Calculated properties

Formula  Space group  Theory  Remark  Result
trigonal ZnHg$_5$Te$_6$  P31m, No. 157  PBEsol  -  volume of the unit cell (Z = 1) 400.7 Å³
rhombohedral CuAl$_6$  R-3, No. 148  TM  -  conventional cell volume (hexagonal axes, Z = 3) 316.2 Å³; volume per atom 15.06 Å³
tetragonal Cd$_2$SnPbAs$_4$  I-42m, No. 121  BEEF-vdW  -  unit-cell volume 498.0 Å³; number of formula units Z 2
tetragonal NaBiSn$_2$O$_6$  P4mm, No. 99  MACE-MPA-0 (machine-learned potential)  -  conventional cell volume 140.2 Å³; number of formula units Z 1
rhombohedral Mg$_2$CdHg$_4$S$_7$  R3m, No. 160  r2SCAN+D4+SOC  -  unit cell volume (hexagonal axes, 42 atoms) 1030 Å³
Li2MgHg3  P4/mmm  r2SCAN  -  unit cell volume 112.6 Å³; number of atoms in the cell 6
cubic Sr$_2$AuTl  Fm-3m, No. 225  r2SCAN  -  unit-cell volume (16 atoms) 487.0 Å³
TiNbSi4  Amm2  SevenNet-0 (machine-learned potential)  -  unit cell volume 178.0 Å³; number of atoms in the cell 12
Lu3InC2F4  Cm  r2SCAN  doubtful: two programs disagree under PBEsol  volume of the unit cell (Z = 2) 276.3 Å³; volume per atom 13.82 Å³
rhombohedral Cd$_3$Be$_2$Se$_4$Te  R3m, No. 160  HSE06  -  unit cell volume (hexagonal axes) 755.2 Å³; number of formula units Z 3
rhombohedral BaCdPH  R-3m, No. 166  r2SCAN  -  unit cell volume (hexagonal axes) 559.2 Å³; number of atoms in the cell 24
tetragonal Hf$_4$RhAg  P4/mmm, No. 123  MS0  -  volume of the conventional unit cell (Z = 1) 114.8 Å³